DFT results

crystal; symmetry; system; functional; remark; result
Y₅Si₄; Pnma; dilute P dopant; r2SCAN; "it replaces Si; with a chemical potential of -1.37 eV for the replaced atom"; ΔH_sol (elemental solute reference) -2.64 eV
platinum manganese (MnPt); P4/mmm; dilute Sc dopant; r2SCAN; "it replaces Mn; with a chemical potential of -1.23 eV for the replaced atom"; ΔH_sol (elemental solute reference) -1.98 eV
La₃In₄Ge; I4/mcm; dilute Sr dopant; r2SCAN; "it replaces La; with a chemical potential of -1.04 eV for the replaced atom"; ΔH_sol (elemental solute reference) -0.18 eV
fluorite-type CoSi2; Fm-3m; dilute Mn solute; r2SCAN; "it replaces Co; with a chemical potential of -1.2 eV for the replaced atom"; ΔH_sol (elemental solute reference) 0.17 eV
rocksalt vanadium(III) nitride; -; dilute Ba(V) defect; r2SCAN; with a chemical potential of -1.42 eV for the replaced atom; ΔH_sol (elemental solute reference) 5.68 eV
In; I4/mmm; dilute Pt solute; r2SCAN; it replaces In; "ΔH_sol (elemental solute reference) -0.34 eV; solution energy referenced to the solute chemical potential at saturation 1.52 eV; relaxation volume ΔV_rel -20.1 Å³ per solute atom"
hafnium dodecaboride (HfB₁₂); Fm-3m; dilute Zn dopant; r2SCAN; "it replaces Hf; with a chemical potential of -3.21 eV for the replaced atom"; ΔH_sol (elemental solute reference) 1.89 eV
chromium aluminium carbide MAX phase; P6₃/mmc; dilute V dopant; r2SCAN; "it replaces Cr; with a chemical potential of -0.06 eV for the replaced atom"; ΔH_sol (elemental solute reference) -0.87 eV
FePd2; I4/mmm; dilute Ta solute; r2SCAN; "it replaces Fe; with a chemical potential of -0.19 eV for the replaced atom"; ΔH_sol (elemental solute reference) -0.90 eV
wolfram (W); -; dilute Cu dopant; r2SCAN; it replaces W; "ΔH_sol (elemental solute reference) 1.58 eV; solution energy referenced to the solute chemical potential at saturation 1.58 eV; relaxation volume ΔV_rel -3.0 Å³ per solute atom; strongest impurity–vacancy binding energy (vacancy on a neighbouring site) 0.27 eV"
chromium tetraboride (CrB₄); Pnnm; dilute Al dopant; r2SCAN; "it replaces Cr; with a chemical potential of -1.36 eV for the replaced atom"; ΔH_sol (elemental solute reference) 1.98 eV
V₅SiC₂; I4/mcm; dilute Cu dopant; r2SCAN; "it replaces Si; with a chemical potential of -1.33 eV for the replaced atom"; ΔH_sol (elemental solute reference) 0.86 eV
ScAg₂Al; Fm-3m; dilute P dopant; r2SCAN; "it replaces Ag; with a chemical potential of -0.07 eV for the replaced atom"; ΔH_sol (elemental solute reference) -0.68 eV
Cr3Si-type Mo₃Al; -; dilute Sc dopant; r2SCAN; "it replaces Mo; with a chemical potential of -0.2 eV for the replaced atom"; ΔH_sol (elemental solute reference) 0.46 eV
Mg₂CoIr₅B₂; P4/mbm; dilute Fe dopant; r2SCAN; "it replaces Co; with a chemical potential of -0.34 eV for the replaced atom"; ΔH_sol (elemental solute reference) -0.87 eV
HfNi₄P₂; P4₂/mnm; dilute Al dopant; r2SCAN; "it replaces Ni; with a chemical potential of -0.34 eV for the replaced atom"; ΔH_sol (elemental solute reference) -0.34 eV
L12 Fe₃Ga; -; dilute Al dopant; r2SCAN; "it replaces Ga; with a chemical potential of -0.46 eV for the replaced atom"; ΔH_sol (elemental solute reference) -0.64 eV
L10 iron platinum; P4/mmm; dilute Zr dopant; r2SCAN; "it replaces Fe; with a chemical potential of -0.43 eV for the replaced atom"; ΔH_sol (elemental solute reference) -2.05 eV
Ba₂Mn₃Sb₂O₂; I4/mmm; dilute Al dopant; r2SCAN; "it replaces Mn; with a chemical potential of -0.07 eV for the replaced atom"; ΔH_sol (elemental solute reference) -1.11 eV
Co2N; Pnnm; dilute Cu solute; r2SCAN; "it replaces Co; with a chemical potential of 0.0 eV for the replaced atom"; ΔH_sol (elemental solute reference) 0.52 eV
Ni₃Rh₃S₈; R-3m; dilute Pd dopant; r2SCAN; "it replaces Ni; with a chemical potential of -0.58 eV for the replaced atom"; ΔH_sol (elemental solute reference) -0.24 eV
SrCuSn2; Cmcm; dilute Si solute; r2SCAN; "it replaces Sn; with a chemical potential of -0.27 eV for the replaced atom"; ΔH_sol (elemental solute reference) 0.10 eV
A15 Mo₃Ge; -; dilute B(Ge) defect; r2SCAN; with a chemical potential of -0.62 eV for the replaced atom; ΔH_sol (elemental solute reference) 0.68 eV
dimolybdenum nitride (Mo₂N); I4₁/amd; dilute Al dopant; r2SCAN; "it replaces Mo; with a chemical potential of 0.0 eV for the replaced atom"; ΔH_sol (elemental solute reference) -0.43 eV